First-principles data

crystal & space group & functional & result \\
\hline
Mg4Ga4PN3 & I4mm & PET-OMAD-S (machine-learned potential) & cell volume (Z = 2) 344.4 Å³; volume per atom 14.35 Å³ \\
rhombohedral Ti3Zn4Ge3O16 & R32, no. 155 & r2SCAN & cell volume (hexagonal axes) 1716 Å³; number of atoms in the cell 156; volume per atom 11.00 Å³ \\
γ-tantalum oxynitride & - & r²SCANh & cell volume 320.6 Å³; number of atoms in the cell 24 \\
La2Pd3PtSi4 & P-4m2 & r2SCAN & cell volume (Z = 1) 183.2 Å³ \\
tetragonal RhMgLiF6 & P4_2nm, no. 102 & r2SCAN & cell volume 196.6 Å³; number of formula units Z 2; volume per atom 10.92 Å³ \\
cubic ReMnBa2O6 & Fm-3m, no. 225 & r2SCAN & cell volume 544.0 Å³; number of formula units Z 4; volume per atom 13.60 Å³ \\
YCu & Pm-3m & PBE & cell volume 42.21 Å³; number of atoms in the cell 2 \\
monoclinic Sc3CNF2 & P2/m, no. 10 & r²SCAN+rVV10 & cell volume (14 atoms) 174.9 Å³ \\
monoclinic Al2Sr3As4 & C2/c, no. 15 & r2SCAN & cell volume (Z = 4) 970.6 Å³ \\
monoclinic calcium acid pyrophosphate & C2/c, no. 15 & r2SCAN & cell volume (48 atoms) 573.1 Å³ \\
trigonal GaSc2N3 & P-3m1, no. 164 & r2SCAN & cell volume (Z = 1) 64.20 Å³ \\
rhombohedral Pb3ScB3 & R3m, no. 160 & PET-OMat-S (machine-learned potential) & cell volume (hexagonal axes, 21 atoms) 489.1 Å³ \\
cubic InPdTiMg & F-43m, no. 216 & PET-MAD-S 1.6 (machine-learned potential) & cell volume 282.3 Å³; number of formula units Z 4 \\
scheelite-type BaWO4 & I41/a & r2SCAN & cell volume 404.2 Å³; number of atoms in the cell 24 \\
SiB3 & Imma & r2SCAN & cell volume 651.5 Å³; number of atoms in the cell 64 \\
hexagonal Th5Sb3 & P6_3/mcm, no. 193 & PET-MAD-S 1.6 (machine-learned potential) & cell volume (Z = 2) 484.9 Å³ \\
YScGeI & P3m1 & r2SCAN & cell volume 111.5 Å³; number of atoms in the cell 4 \\
trigonal Mo4TiZrN6 & P-3m1, no. 164 & PBEsol & cell volume 120.8 Å³; number of atoms in the cell 12; volume per atom 10.07 Å³ \\
monoclinic ordered Ta1.5Nb0.5O5 & Pm, no. 6 & PET-MAD-S 1.6 (machine-learned potential) & cell volume 193.8 Å³; number of atoms in the cell 14 \\
rhombohedral sodium hydroxide & R3m, no. 160 & PBEsol & cell volume (hexagonal axes) 89.91 Å³; number of formula units Z 3; volume per atom 9.990 Å³ \\
rhombohedral Fe8Ge & R-3, no. 148 & r²SCAN+rVV10 & cell volume (hexagonal axes, Z = 3) 317.0 Å³ \\
rhombohedral silver indium sulfide & R-3m, no. 166 & PBEsol & cell volume (hexagonal axes) 229.8 Å³; number of formula units Z 3 \\
orthorhombic In2Ga3As4Sb & Imm2, no. 44 & r2SCAN & cell volume 523.7 Å³; number of formula units Z 2 \\
rhombohedral Zn2Be15Sc2 & R-3m, no. 166 & PBE & cell volume (hexagonal axes) 574.0 Å³; number of atoms in the cell 57; volume per atom 10.07 Å³ \\
trigonal HgCdMgS3 & P3m1, no. 156 & PET-OMat-S (machine-learned potential) & cell volume 152.2 Å³; number of atoms in the cell 6; volume per atom 25.36 Å³ \\
orthorhombic HgMgSb4 & F222, no. 22 & r²SCAN+rVV10 & cell volume 750.7 Å³; number of formula units Z 4 \\
Sc2Cr2O7 & C2/m & r²SCAN+U & cell volume 275.2 Å³; number of atoms in the cell 22 \\
hexagonal AgGdGe & P-62m, no. 189 & PBE+D3 & cell volume 184.4 Å³; number of formula units Z 3 \\
monoclinic CdAuTlS2 & P2/c, no. 13 & PET-MAD-S 1.6 (machine-learned potential) & cell volume (Z = 2) 258.8 Å³; volume per atom 25.88 Å³ \\
BaSiCl6 & Fm-3m & r2SCAN & cell volume (Z = 4) 1161 Å³ \\
triclinic C2H4FNS & P-1, no. 2 & PET-OMAD-S+D3(BJ) (machine-learned potential) & cell volume (Z = 2) 194.1 Å³; volume per atom 10.79 Å³ \\
LiAlO2 & P3m1 & PET-OMAD-S (machine-learned potential) & cell volume 34.78 Å³; number of atoms in the cell 4 \\